According to DFT (r2SCAN), orthorhombic BrClCs$_2$F$_2$ in Cmmm has a total magnetic moment of 0.00 μB/formula unit.
According to PBEsol+SOC, tetragonal CrO (chromous oxide) in P4$_2$/mmc (remark: not the ground state) has a total magnetic moment of 3.09 μB/formula unit.
According to DFT (r2SCAN), tetragonal LaSb (lanthanum monoantimonide) in I4$_1$md has a total magnetic moment of 0.00 μB/formula unit.
At the r2SCAN+rVV10 level, monoclinic FeTe$_2$V in P2$_1$/c (remark: the magnetic order is undecided) shows a total magnetic moment of 0.00 μB/formula unit.